[r2SCAN+rVV10] PtP2S6 (C2), (001) surface, ending in 3 S over P: cleavage energy Ecl = 18.5 meV/Å^2, direction-averaged surface stress (tensile positive) = 0.0 N/m
[r2SCAN+rVV10] triclinic C14H8N2O6U (#2), (01-2)-oriented surface, top layer O, then H: cleavage energy Ecl = 15.5 meV/Å^2, direction-averaged surface stress (tensile positive) = -0.1 N/m
[r2SCAN+rVV10] CdI2-type magnesium iodide, (0001)-oriented surface, top layer I, then Mg: cleavage energy Ecl = 12.6 meV/Å^2, direction-averaged surface stress (tensile positive) = 0.0 N/m
[r2SCAN+rVV10] 1T-vanadium disulfide, (0001)-oriented surface, top layer S, then V: cleavage energy Ecl = 25.1 meV/Å^2, direction-averaged surface stress (tensile positive) = 0.2 N/m